AsNi₃Zn₂ (R-3m); r2SCAN meta-GGA; unit cell volume (hexagonal axes, Z = 3) 226.1 Å³; volume per atom 12.56 Å³